DFT results

Dy2S3 in Pnma was studied in DFT-HSE06 (remark: without spin-orbit coupling), where its p-type Fermi surface complexity factor calculated with the HSE06 hybrid functional equals 1.2, its mh* in the lightest direction (HSE06) equals 0.40 m0, its largest eigenvalue of the HSE06 hole effective mass tensor equals 1.69 m0, its min[E_VB1(k) − E_VB2(k)] for the top two valence bands near the VBM (HSE06) equals 0.27 eV, its assured hole Fermi surface complexity factor (HSE06) equals 1.2 and its assured HSE06 hole DOS effective mass equals 0.76 m0.
Within DFT-HSE06, tetragonal Sr8As5Br in I-4 is found to have a p-type Fermi surface complexity factor calculated with the HSE06 hybrid functional of 0.9, a mh* in the lightest direction (HSE06) of 0.64 m0, a largest eigenvalue of the HSE06 hole effective mass tensor of 0.97 m0, a min[E_VB1(k) − E_VB2(k)] for the top two valence bands near the VBM (HSE06) of 0.05 eV, an assured hole Fermi surface complexity factor (HSE06) of 0.9 and an assured HSE06 hole DOS effective mass of 0.65 m0.